Computed values

[rev-vdW-DF2] tetradymite-type Bi2SeTe2: unit-cell volume (hexagonal axes) = 491.3 Å³, number of atoms in the cell = 15, volume per atom = 32.75 Å³